Calculated properties

[WC] FeCo3Al2 (P4/mmm, No. 123), -0.5% uniaxial strain along [001]: applied uniaxial stress (σ > 0 for tension) = -0.915 GPa